Computed values

hexagonal KZnSb (P6_3/mmc) / DFT-PBEsol / entropy at 298.15 K: 131.31 J/(mol K)
CuAu-ordered Ga2PAs / DFT-PBEsol / entropy at 298.15 K: 118.76 J/(mol K)
3R-CuScO2 / DFT-PBEsol / entropy at 298.15 K: 88.56 J/(mol K)
L11 PtCu / DFT-PBEsol / entropy at 298.15 K: 72.54 J/(mol K)